Simulation summary

According to PBEsol+DMFT, WNi3 (P4/mmm) has a largest long-lived d-shell local moment in the paramagnetic state of 0.311 μ_B, a largest instantaneous d-electron local moment of 1.040 μ_B and a quasiparticle mass enhancement factor m*/m_b of 1.694.
At the r2SCAN level, Hf2Pd2AlBi (I-42d) shows a bulk modulus of 125 GPa.
According to r2SCAN, Ag9Au2Sb (P4/mmm) has an absorptive part of the interband relative permittivity at 0.5 eV of 120, an absorptive part of the interband relative permittivity at 0.75 eV of 48, an absorptive part of the interband relative permittivity at 1 eV of 37, an absorptive part of the interband relative permittivity at 1.25 eV of 22, an absorptive part of the interband relative permittivity at 1.5 eV of 11 and an absorptive part of the interband relative permittivity at 2 eV of 5.4.
At the the study of a defect in DD-RSH-CAM (with r2SCAN+rVV10's lattice and size correction) level, a carbon-site vacancy (V(C)) in ordered Ge0.0625Si0.9375C (Pmm2) shows a donor level below the CBM (DD-RSH-CAM) of 0.65 eV and an absolute offset of the deepest carbon vacancy level from the nearest band edge with the DD-RSH-CAM hybrid functional of 0.75 eV.
At the r2SCAN level, amorphous Zr62N38 (remark: a learned potential made the glass; some cells are partly ordered; this method failed its lab check) shows a total thermal conductivity (T = 600 K) of 6.04 W/(m·K).
At the r2SCAN + SOC level, electrons in BiSbTe3 (P2/m) (remark: The undoped crystal's own electrons and holes change the coefficient by 10 μV/K or more up to 10¹⁹ per cm³ at 300 K, up to 10¹⁹ at 600 K and up to 10²⁰ at 900 K, and the second set's often at heavier doping and lower temperature too. Those values, of which some even have their sign reversed, hang on the gap, and on giving electrons and holes the same relaxation time. r2SCAN usually makes a gap too narrow. HSE06 gives these bands a gap of 0.12 eV) shows a 900 K Seebeck coefficient when doped to 1e+20 carriers per cubic centimeter of -95 μV K⁻¹ and a 900 K Seebeck coefficient when doped to 1e+21 carriers per cubic centimeter of -83 μV K⁻¹.
According to r2SCAN+rVV10, CsK3Sn2Cl8 (P1) has a volume of 30.0 Å^3/atom.
According to r2SCAN+rVV10, GdOBr (P4/nmm) has a volume scaling exponent of the magnetic moment of 0.01 and a K of 24.7 GPa.
At the r2SCAN+rVV10 level, γ-GaSe (R3m) shows a u_rms,∥c(Ga, 298 K) of 0.118 Å, a root-mean-square displacement of gallium perpendicular to the c axis at 298 K of 0.102 Å, a u_rms,∥c(Se, 298 K) of 0.118 Å and a root-mean-square displacement of selenium perpendicular to the c axis at 298 K of 0.096 Å.
According to r2SCAN, Cu4Au4Ga (I4/mmm) has a stiffness coefficient c11 of 160 GPa, a stiffness coefficient c12 of 140 GPa, a stiffness coefficient c13 of 143 GPa, a stiffness coefficient c33 of 154 GPa, a stiffness coefficient c44 of 48.3 GPa and a stiffness coefficient c66 of 33.6 GPa.
Experiment gives ZrO2 (phase not stated) a formation enthalpy of -1090 kJ/mol (298 K). According to r2SCAN, ZrO2 (C2/m) has a formation energy of -3.65 eV per atom.
According to r2SCAN shifted to the HSE06 gap, Ba2GaO3F (P4/nmm) has an ordinary refractive index at 589 nm of 1.91 and a n_c(589 nm) of 1.88.
At the r2SCAN level, ScNb3O8 (P-4m2) shows a formation energy of -2.99 eV per atom.
At the r2SCAN level, LaOsO5 (C2/c) shows an electron DOS mass m_de of 4.6 m_0, a conduction band effective density of states N_c at 300 K of 2.4e+20 cm⁻³, an energy of the next same-spin conduction band above the lowest conduction band of 0.03 eV, a hole eff. mass of 1.4 m_0, a valence band DOS mass of 5.1 m_0 and a N_v at 300 K of 2.9e+20 cm⁻³.
At the r2SCAN level, Hf2NiRuSb2 (I-42d) (T/K = 600) shows a phonon frequency at 50% of cumulative κ_lat (grain size 100 nm) of 73 cm^-1 and a phonon frequency at 90% of cumulative κ_lat (grain size 100 nm) of 153 cm^-1.
At the PBEsol level, Ba2CaSeO6 (Fm-3m) shows a bulk modulus of 123 GPa.